Calculated properties

Task: estimate the SCAN result for cubic FrKScAgCl6 (space group F-43m).
Answer: volume 28.0 Å³ per atom

Q: What does SOGGA11 give for tetragonal Nb7Pt (space group I4/mmm)?
A: The D(E) averaged from about 0.2 eV below to about 0.2 eV above EF is 0.826 states/eV per atom.

Task: estimate the r2SCAN with HSE06 band edges result for F on O's site in In2Si2O7 (space group C2/m) (site 4i at 0.39 0 0.72, in the growth that favours it most) (remark: further charges may be stable).
Answer: formation energy with the Fermi level at midgap -0.39 eV

Q: What does r2SCAN+rVV10 give for monoclinic KLiZrSe3 (space group P21/m)?
A: The energy separation between the two highest valence bands is 0.00 eV.

Task: estimate the HSE06 hybrid DFT result for double perovskite LiLa2TaO6 ([100], [010] shear strain component = +2.4%).
Answer: calculated min. direct gap 5.666 eV, E(ε) − E(0) 1.070 meV/atom and stress in shear 1.104 GPa

Q: What does r2SCAN meta-GGA give for Ti5Nb2Mo5 (space group C2/m)?
A: The density of states at the Fermi level is 0.96 per eV per atom.

Task: estimate the r2SCAN meta-GGA result for tetragonal Ba15Sr4Ca (space group P4/mmm).
Answer: cohesive energy 1.98 eV per atom and theoretical density 3.29 g/cm3

Q: What does r2SCAN meta-GGA give for tetragonal CaHfTiIr2 (space group I-4m2)?
A: The average Bader volume of Ca is 14.0 Å³, the average Bader volume of Hf is 15.2 Å³, the average Bader volume of Ti is 11.4 Å³ and the average Bader volume of Ir is 31.4 Å³.